When MgScSn [P63/mmc, #194] is calculated with r2SCAN, the scandium 3d occupation number per atom is 2.0, the DOS-weighted average of E − E_F over occupied Sc 3d states is -1.74 eV, the tin 5s occupation number per atom is 1.5, the DOS-weighted average of E − E_F over occupied Sn 5s states is -8.25 eV, the tin 5p occupation number per atom is 3.8 and the DOS-weighted average of E − E_F over occupied Sn 5p states is -3.04 eV.
When Br6Li4Sr [Cmcm, #63] is calculated with r2SCAN, the bromine 4p occupation number per atom is 5.7 and the barycentre of the filled part of the Br 4p band referenced to the valence band edge E_v is -1.28 eV.
We ran r²SCAN+U on Bi2CoRuO8 [Cmmm] and found that its ruthenium 4d occupation number per atom is 5.7, its barycentre of the filled part of the Ru 4d band referenced to the valence band edge E_v is -3.88 eV, its oxygen 2p occupation number per atom is 4.9 and its barycentre of the filled part of the O 2p band referenced to the valence band edge E_v is -3.75 eV.
We ran r²SCAN+U on NaCo2(SeO4)2(OH)·H2O [Cm] and found that its oxygen 2p occupation number per atom is 5.0 and its barycentre of the filled part of the O 2p band referenced to the valence band edge E_v is -3.57 eV.
When InRh4SnZn2 [P4/mmm, #123] is calculated with r2SCAN, the rhodium 4d occupation number per atom is 8.6, the DOS-weighted average of E − E_F over occupied Rh 4d states is -2.55 eV, the zinc 3d occupation number per atom is 10, the DOS-weighted average of E − E_F over occupied Zn 3d states is -7.40 eV, the indium 5s occupation number per atom is 1.2 and the DOS-weighted average of E − E_F over occupied In 5s states is -6.90 eV.
We ran r2SCAN on AsCrZr [P-62m, #189] and found that its arsenic 4p occupation number per atom is 3.8 and its DOS-weighted average of E − E_F over occupied As 4p states is -4.52 eV.
We ran r2SCAN on Ca2Hf3S8 [C2/m, #12] and found that its hafnium 5d occupation number per atom is 2.6, its sulfur 3p occupation number per atom is 4.9 and its barycentre of the filled part of the S 3p band referenced to the valence band edge E_v is -2.04 eV.
When C3LaMo2Y [Cm, #8] is calculated with r2SCAN, the carbon 2p occupation number per atom is 3.2 and the DOS-weighted average of E − E_F over occupied C 2p states is -3.57 eV.